Simulation summary

S2I2O11 [P21/c], native O interstitial
functional: r²SCAN+rVV10 with HSE06 band edges
(+2/+1) level relative to the valence band maximum: 1.55 eV
(+2/+1) level's depth below the conduction band minimum: 2.78 eV
(−1/−2) level relative to the valence band maximum: 2.15 eV
(−1/−2) level's depth below the conduction band minimum: 2.18 eV

Bi2SrO6 [P-31m], pressurized to 7.5 GPa
functional: DFT (PBEsol)
electron effective mass m*: 0.36 m_0

ErTb3Li4Te8 [R-3m]
functional: hybrid DFT (HSE06)
remark: 4f levels left out
calculated band gap: 1.5 eV

Pd5Sb2 [P63cm]
functional: DFT (r2SCAN)
shortest Pd–Sb bond length: 2.62 Å

hexagonal Ni3N, +1% (10-10) biaxial strain
functional: hybrid DFT (HSE06)
average volume per atom: 10 Å³ per atom

C52H46Se4 [P-1]
functional: HSE06+D3
average volume per atom: 11 Å³ per atom

PtRuO4 [Cmmm], -1.2% (001) biaxial strain
functional: AM05
near-Fermi-level density of states (DOS, window half-width ≈ 0.2 eV): 0.635 states/eV per atom
strain energy per atom: 4.126 meV/atom
mean in-plane normal stress in the tension-positive convention: -4.858 GPa

Cu2InAlSe2S2 [P1]
functional: r²SCAN shifted to the HSE06 gap
589 nm refractive index for polarization 18° off the c-axis: 2.88
principal refractive index at 589 nm (38° from b): 2.92
refractive index n at 38° from [100] (λ = 589 nm): 2.92